Computed values

## V2Ta2CN (Cm, monoclinic), spin-orbit: if heavy
Eliashberg theory (on r2SCAN's linear response, with PBEsol's spin-orbit correction) results
intrinsic coherence length ξ0 (r²SCAN, SOC-corrected where applicable): 552 nm
r2SCAN λ⟨ω²⟩ with spin-orbit correction where applied: 565 meV²